Simulation summary

| Formula | Space group | System | Functional | Workfunction [eV] |
|---|---|---|---|---|
| CuAg6Au5(001) surface | Immm, #71 | thickness t = 18.1 Å | HSE06 hybrid DFT | 4.5 |